Calculated properties

formula & symmetry & functional & result \\
\hline
Co2Ga2Sn & P-3m1 & GGA-PBEsol & unit cell volume (5 atoms) 73.26 Å³; volume per atom 14.65 Å³ \\
KCl & - & PBE+D3 & unit cell volume 245.8 Å³; number of atoms in the cell 8; volume per atom 30.73 Å³ \\
triclinic KHSeO$_3$ & #2 & r²SCAN & unit cell volume 170.9 Å³; number of atoms in the cell 12; volume per atom 14.24 Å³ \\
monoclinic Zn$_2$As$_2$O$_7$ & #12 & GGA-PBE & unit cell volume (22 atoms) 275.0 Å³; volume per atom 12.50 Å³ \\
monoclinic Au$_4$HfSc & #12 & GGA-PBEsol & unit cell volume 216.0 Å³; number of formula units Z 2 \\
SrTh3Au2 & P4/mmm & r²SCAN & unit cell volume (6 atoms) 173.5 Å³ \\
hexagonal CuNb$_6$P$_2$ & #189 & HSE06 & unit cell volume (Z = 1) 142.3 Å³ \\
Cu2SiS3 & Cmc21 & SevenNet-l3i5 (machine-learned potential) & unit cell volume (24 atoms) 427.1 Å³ \\
Li4CrNbO6 & C2 & r²SCAN+U & unit cell volume 217.2 Å³; number of atoms in the cell 24 \\
monoclinic Y$_4$Ge & #14 & r²SCAN & unit cell volume (40 atoms) 1191 Å³ \\
monoclinic Nb$_4$Ta$_2$C$_3$ & #8 & GGA-PBE & unit cell volume (Z = 2) 254.7 Å³; volume per atom 14.15 Å³ \\
hexagonal NiWP & #189 & MACE-MPA-0 (machine-learned potential) & unit cell volume 110.0 Å³; number of atoms in the cell 9 \\